[r²SCAN] Ga₂Ru₃Sc (space group P3̄m1): D(EF) = 0.69 per eV per atom
[r²SCAN] Nb₄TaTi₃ (space group Immm): site-projected magnetic moment of Ta = 0.03 Bohr magnetons
[r2SCAN with HSE06 band edges] Cu₂HfSeTe₂ (space group C2/m), antisite Cu on the Hf sublattice (remark: further charges may be stable): ε(2-/-) − Ev = 0.08 eV, Ec − ε(2-/-) = 0.81 eV, ε(3-/2-) − Ev = 0.86 eV, Ec − ε(3-/2-) = 0.02 eV
[r²SCAN] Ni₃PtSi₄ (space group P2₁/m), isolated Cr impurity (remark: it replaces Ni; with a chemical potential of -0.85 eV for the replaced atom): dissolution energy from the elemental solute = 0.03 eV